Computed values

| formula | symmetry | method | result |
|---|---|---|---|
| Li2MgSiO4 | Pc | r²SCAN | cell volume (Z = 2) 163.8 Å³ |
| MgZnS2 | Pmc21 | r²SCAN | cell volume 169.0 Å³; number of formula units Z 2; volume per atom 21.13 Å³ |
| CaNiH3 | Pm-3m | PBEsol | cell volume 42.06 Å³; number of atoms in the cell 5 |
| SrIn2Se2S2 | Cccm | HSEsol | cell volume (Z = 4) 752.1 Å³ |
| CdZnO2 (cadmium zinc oxide) | P63/mmc | r²SCAN | cell volume (8 atoms) 121.1 Å³ |
| La2HfRuAs2O2 | P-4m2 | MACE-MPA-0 (machine-learned potential) | cell volume 152.1 Å³; number of atoms in the cell 8; volume per atom 19.01 Å³ |
| ZnCu2SnTe3Se | Cm | HSEsol | cell volume 424.0 Å³; number of formula units Z 2 |
| Fe2Ni | P-3m1 | MACE-MPA-0 (machine-learned potential) | cell volume 35.11 Å³; number of formula units Z 1; volume per atom 11.70 Å³ |
| intermetallic ZrTiAu8 | P4/m | HISS+SOC | cell volume (10 atoms) 171.7 Å³ |
| PbGeO4 | Cmmm | SevenNet-l3i5+D3(BJ) (machine-learned potential) | cell volume (Z = 2) 143.4 Å³ |
| NaTiAs | P4/nmm | r²SCAN | cell volume (6 atoms) 125.9 Å³; volume per atom 20.98 Å³ |
| Nb3Sb (niobium antimonide) | Pm-3n | PET-MAD-S 1.6 (machine-learned potential) | cell volume (8 atoms) 148.1 Å³ |
| hcp Re | - | PBEsol | cell volume (2 atoms) 29.12 Å³ |
| BaSrCoPdN | Imma | PBEsol | cell volume 415.5 Å³; number of atoms in the cell 20; volume per atom 20.78 Å³ |
| PaRu3H (protactinium ruthenium hydride) | Pm-3m | r²SCAN | cell volume (Z = 1) 66.60 Å³ |
| Sn2PtS6 (tin platinum sulfide) | R-3 | r²SCAN+D3(BJ) | cell volume (hexagonal axes) 585.7 Å³; number of atoms in the cell 27 |
| Ru2CuAl | P4mm | LDA | cell volume (4 atoms) 50.48 Å³ |
| In2CuO4 | I4/mmm | PBEsol | cell volume (14 atoms) 160.5 Å³ |
| KScTi2O6 | Amm2 | MACE-MPA-0 (machine-learned potential) | cell volume 246.5 Å³; number of formula units Z 2; volume per atom 12.33 Å³ |
| ZnBeTe2 (zinc beryllium telluride) | Cm | r²SCAN+rVV10 | cell volume (16 atoms) 401.9 Å³ |
| TaWS2Se2 | P3m1 | PBE+D3(BJ) | cell volume (6 atoms) 115.8 Å³ |
| W2SeO5 | I4/mmm | HSE06 | cell volume (16 atoms) 247.6 Å³; volume per atom 15.48 Å³ |
| Ta2Re5 | C2/m | r²SCAN | cell volume 217.9 Å³; number of atoms in the cell 14; volume per atom 15.56 Å³ |
| TiZrCrN3 (titanium zirconium chromium nitride) | P3m1 | MACE-MPA-0 (machine-learned potential) | cell volume (Z = 1) 59.71 Å³ |
| Ti3SiC2 MAX phase | - | OFR2 | cell volume 142.9 Å³; number of formula units Z 2 |
| Ca3Al3Sn2SbO14 | P321 | PBEsol | cell volume (Z = 1) 293.3 Å³ |
| ScGa3O6 | Pna21 | r²SCAN | cell volume 429.2 Å³; number of atoms in the cell 40 |
| Rb2BiIO6 | Fm-3m | PBE0 | cell volume 601.7 Å³; number of atoms in the cell 40; volume per atom 15.04 Å³ |
| WSeTe | P63mc | PET-OMat-S+D3(BJ) (machine-learned potential) | cell volume 132.4 Å³; number of formula units Z 2 |
| intermetallic BaMg6Hg2 | P4/mmm | r²SCAN | cell volume 232.7 Å³; number of formula units Z 1 |
| K2FeGeTe4 | I-42m | r²SCAN+rVV10 | cell volume 505.8 Å³; number of formula units Z 2 |
| LaFeSi (lanthanum iron silicide) | P4/nmm | PBEsol | cell volume 115.0 Å³; number of formula units Z 2; volume per atom 19.16 Å³ |